Te3I [#129] | rev-vdW-DF2 | magnetic moment: 0.00 μB/formula unit
CaTiN2 [#59] | r²SCAN | magnetic moment: 0.00 μB/formula unit
Y9Ir7 [#148] | r²SCAN | magnetic moment: 0.00 μB/formula unit
Ba3Sc4O9 [R-3m] | r²SCAN | magnetic moment: 0.00 μB/formula unit
CuMg2InSe4 [#8] | HSE | magnetic moment: 0.00 μB/formula unit
orthorhombic dysprosium orthochromite | GGA-PBE (remark: 4f moments left out) | magnetic moment: 0.00 μB/formula unit
aluminum orthotantalate (AlTaO4) [#13] | r²SCAN+rVV10 | magnetic moment: 0.00 μB/formula unit
Li4RuSbO6 [#5] | r²SCAN | magnetic moment: 0.00 μB/formula unit
KGaTe2 [#43] | r²SCAN+rVV10 | magnetic moment: 0.00 μB/formula unit
FeAu [#129] | r²SCAN | magnetic moment: 2.98 μB/formula unit
zinc selenogallate (ZnGa2Se4) [#111] | r²SCAN+rVV10 | magnetic moment: 0.00 μB/formula unit
NbMn2 Laves phase | SCAN (remark: in its own antiferromagnetic order) | magnetic moment: 0.00 μB/formula unit
TmFe4B [#191] | r²SCAN (remark: 4f moments left out) | magnetic moment: 8.37 μB/formula unit
V3AlC [#63] | r²SCAN | magnetic moment: 0.00 μB/formula unit
K2AgSb [#63] | r²SCAN | magnetic moment: 0.00 μB/formula unit
Fe4Co3Ni [#229] | r²SCAN | magnetic moment: 18.30 μB/formula unit
CuSeCN [P63mc] | r²SCAN+D4 | magnetic moment: 0.00 μB/formula unit
L12 MnPd3 [#221] | r²SCAN (remark: other calculations of this phase find no net moment) | magnetic moment: 4.94 μB/formula unit
Pt2NiAl [#123] | r²SCAN+rVV10 | magnetic moment: 0.85 μB/formula unit
NbIn4S2 [#164] | r²SCAN+rVV10 | magnetic moment: 0.00 μB/formula unit
Fe3Pb [#99] | GGA-PBEsol (remark: not the ground state; doubtful: it relaxed to a cell whose proportions differ from the given one's by over 8%) | magnetic moment: 0.00 μB/formula unit
Na3CoCl6 [#2] | r²SCAN+U | magnetic moment: 0.00 μB/formula unit
RhOsSbTeS2 [#4] | r²SCAN+rVV10 | magnetic moment: 0.00 μB/formula unit
CoPd3 [#187] | r²SCAN | magnetic moment: 3.05 μB/formula unit
CsRb(SH)(SeH) [#11] | r²SCAN+rVV10 | magnetic moment: 0.00 μB/formula unit
MnBi2O6 [P-31m] | SCAN (remark: not the ground state) | magnetic moment: 2.75 μB/formula unit
Hf2VS6 [#164] | PBE+D3(BJ) (remark: another spin order may be lower) | magnetic moment: 1.02 μB/formula unit
SrMg2Ag3 [#65] | r²SCAN | magnetic moment: 0.00 μB/formula unit
MnCo2B2 [Cmmm] | r²SCAN (remark: the magnetic order is undecided) | magnetic moment: 6.06 μB/formula unit
CaCu5-type YNi5 | GGA-PBEsol | magnetic moment: 1.45 μB/formula unit
Ni3Ga3Ge2 [R-3m] | r²SCAN | magnetic moment: 0.00 μB/formula unit
gadolinium orthosilicate (Gd2SiO5) [#62] | r²SCAN (remark: the magnetic order is undecided) | magnetic moment: 3.50 μB/formula unit